{"compound": "Ti₂ZnSb₃", "space_group": "R3m", "system": "(0001) surface plane", "method": "r2SCAN meta-GGA", "meta-GGA (r2SCAN) adsorption energy for *H [eV]": -0.15, "r2SCAN Ead(CH₃) [eV]": 0.30, "E_ads(H) − E_ads(CH₃) (r²SCAN) [eV]": -0.45}